DFT results

With r²SCAN, we obtain for a (10-11)-oriented surface of hexagonal Cu3Sn intermetallic (P63/mmc, #194) (terminated by 2 Cu over CuSn) a surface energy γ of 1.1 J/m2.
With r2SCAN+rVV10, we obtain for R-3m Bi4Te3(10-14) on Pnma GeSe(100) a work per unit area to separate the interface into two free surfaces of 0.329 J/m2, a smallest cross-interface atomic separation of 3.07 Å and an interface dipole barrier of -0.165 eV.
With r²SCAN, we obtain for monoclinic scandium zinc silicide ScZn11Si (C2/m, #12) an EFG tensor eigenvalue Vzz for Sc of 1.15 ×10²¹ V/m², an electric field gradient asymmetry η at the scandium nucleus of 0.21, an absolute value of the nuclear quadrupole coupling constant of scandium of 6.10 MHz, a highest nuclear quadrupole resonance frequency of scandium of 1.30 MHz, an EFG tensor eigenvalue Vzz for Si of 0.62 ×10²¹ V/m² and an electric field gradient asymmetry η at the silicon nucleus of 0.45.
With HSE, we obtain for O_P substitutional defect at the interface between TiN(001) and InP(001) (incorporated dose: 1.43x10^14 at/cm2) (remark: a nearly equal site gives another shift; the Fermi level reaches a band edge; this method puts another site lower; a lone dopant may differ; an idealized interface; the same calculation in r2SCAN failed its lab check on Si and Ge) an electron barrier height of 0.00 eV and a p-type SBH of 1.35 eV.
Calculations on trigonal VWS3Se (P3m1, #156) (+0.5% biaxial strain parallel to (0001)) with r2SCAN+D3(BJ) yield a relative change in the (0001) interplanar spacing of -0.197 %.
With r²SCAN, we obtain for a neutral Ba vacancy (V_Ba) in monoclinic Ba5Si8O21 (C2/c, #15) (8f (0.11, 0.48, 0.44), under barium-rich growth conditions) a defect formation energy of 11.2 eV.
Calculations on hexagonal hafnium titanium germanide HfTiGe (P-62m, #189) (+2% axial strain in the [11-20] direction) with r²SCAN yield an a of 7.070 Å, a cell parameter along the c axis of 3.656 Å, a calculated density of 9.310 g/cc, a mean distance to the closest neighbouring atom of 2.676 Å, a shortest Ti–X distance (X in the first shell) of 2.553 Å and a first-shell Ti bond distance (max.) of 2.729 Å.
With r²SCAN, we obtain for HfFeSi (Pnma) a first moment of the normalized hafnium partial phonon density of states of 131 cm^-1, a first moment of the normalized iron partial phonon density of states of 212 cm^-1 and a first moment of the normalized silicon partial phonon density of states of 350 cm^-1.
Calculations on a (001)-oriented surface of tetragonal Ta4BeAl intermetallic (P4/mcc, #124) with r²SCAN yield a WF of 4.8 eV.
With r²SCAN, we obtain for orthorhombic MgAgAl intermetallic (Amm2, #38) an average Bader volume of Mg of 7.0 Å3, an average Bader volume of Ag of 28.6 Å3 and an average Bader volume of Al of 18.9 Å3.
Calculations on tetragonal Ga2MgSiN4 (I-42m, #121) with r²SCAN yield a rigidity modulus of 111 GPa, a Young's modulus of elasticity of 280 GPa, a Poisson ratio of 0.26, a calculated density of 4.70 g/cc, a K of 194 GPa and an elastic anisotropy (universal index) of 1.3.
Calculations on Sc2S3 (R-3) with r²SCAN yield a clamped-ion dielectric permittivity ε(∞) of 6.95, an ionic dielectric constant of 11.8, a real part of the refractive index of 2.64, an optical birefringence of 0.122, a reflectance R (hν < Eg) of 0.203 and an electronic polarisability of 17.3 Å³ per formula unit.
Calculations on rhombohedral calcium tin bromide Ca3SnBr8 (R-3m, #166) with r2SCAN+rVV10 yield an E_f of -1.9 eV/atom.
Calculations on Mn3SnGe2 (P6/mmm) with DFT-LDA yield an average DOS within approximately ±0.2 eV of the Fermi level of 0.645 states/eV per atom, an electron spin polarization in an energy window around EF of 14.62 %, a G_VRH of 93.01 GPa, a Young's modulus (Voigt–Reuss–Hill average) of 232.0 GPa, a C11 of 281.9 GPa and a C12 of 93.90 GPa.
With r2SCAN+U+rVV10 shifted to the HSE06 gap, we obtain for monoclinic MoK2Br4Cl2 (C2/m, #12) a static refractive index n(0) of 2.03, a clamped-ion dielectric permittivity ε(∞) of 4.14, a n at 589 nm of 2.38, a birefringence Δn at long wavelengths of 0.047, a 589 nm birefringence of 0.420 and a threshold energy for direct absorption of 1 per micrometer of 1.71 eV.
Calculations on monoclinic Mg4Ga5 intermetallic (C2/m, #12) with r²SCAN yield a partial DOS of Ga 4s states at EF per eV and Ga atom of 0.088 and a partial DOS of Ga 4p states at EF per eV and Ga atom of 0.33.
With r2SCAN+rVV10, we obtain for monoclinic AsS2 (P21, #4) a single-axis rms displacement u_rms (As, 298 K) of 0.128 Å and a single-axis rms displacement u_rms (S, 298 K) of 0.131 Å.
Calculations on rhombohedral manganese metastannate (MnSnO3) (R3c, #161) with r2SCAN+U yield an absolute local spin moment on Mn including SOC of 4.17 Bohr magnetons.
With r²SCAN, we obtain for trigonal hafnium titanium carbide Hf2TiC3 (P-3m1, #164) an unscreened Drude plasma energy of 3.73 eV, a lowest plasmon frequency of 21.98 eV, a solar absorptance of an opaque sample of 51 %, a T_vis of a 10 nm film of 32 %, a width of the hyperbolic frequency range of 0.00 eV and a mean ε2 over 800–2500 nm (interband only, no Drude term) of 25.
Calculations on hexagonal mercury niobium oxide HgNbO2 (P-6m2, #187) with r²SCAN yield a calculated density of 9.10 g/cc, a formation energy ΔEcp relative to the most competing phases of 199 meV/atom, an atomization energy per atom of 5.04 eV/atom and a DOS at EF of 0.54 per eV per atom.
Calculations on rhombohedral In4GaP2As3 (R3m, #160) with r²SCAN yield an E_f of -0.4 eV/atom.
Calculations on electron carriers in matsubaraite (Ti5Sr4Si4O22) (C2/m, #12) with HSE06+SOC yield a Seebeck coefficient S at T = 900 K and doping concentration 1e+18 cm⁻³ of -616 uV/K, a Seebeck coefficient S at T = 900 K and doping concentration 1e+19 cm⁻³ of -418 uV/K, a Seebeck coefficient S at T = 900 K and doping concentration 1e+20 cm⁻³ of -220 uV/K and a Seebeck coefficient S at T = 900 K and doping concentration 1e+21 cm⁻³ of -50 uV/K.
With r2SCAN with HSE06 band edges, we obtain for a NbPb gate electrode on HfO2 (remark: a learned potential made the glass; doubtful) a p-SBH of 3.554 eV.
Calculations on a tetragonal TiAl(110)/cubic NaF(100) stack with r2SCAN+rVV10 yield a smallest cross-interface atomic separation of 2.05 Å and an interface dipole barrier of 2.11 eV.